First-principles data

| crystal | space group | case | method | result |
|---|---|---|---|---|
| Ni₂CuSb | Fm3̄m, cubic | - | r2SCAN | calculated band gap with spin-orbit coupling 0.00 eV |
| BeTe₀.₇₅₄Se₀.₂₄₆ | F4̄3m, cubic | random substitutional alloy | HSE06 | calculated band gap with spin-orbit coupling 2.48 eV; calculated gap bowing 0.81 eV |
| BeTe₀.₄₉₂Se₀.₅₀₈ | F4̄3m, cubic | random substitutional alloy | HSE06 | calculated band gap with spin-orbit coupling 2.64 eV; calculated gap bowing 0.96 eV |
| ordered PbZr₀.₇₅Ti₀.₂₅O₃ | Pm, monoclinic | - | r2SCANh | calculated band gap with spin-orbit coupling 3.69 eV; density 7.90 g/cm³; energy above competing phases 35 meV/atom |
| La₃Au₄Si₄ | Immm, orthorhombic | - | r2SCAN | calculated band gap with spin-orbit coupling 0.00 eV |
| Sc2PtCuAl4 | Amm2 | - | r2SCAN | calculated band gap with spin-orbit coupling 0.00 eV |
| CaYbCu₂Sb₂ | P3̄m1, trigonal | - | r2SCAN | calculated band gap with spin-orbit coupling 0.00 eV |
| Ag₄Ir₆O₁₉ | Imm2, orthorhombic | - | r2SCAN | calculated band gap with spin-orbit coupling 0.00 eV |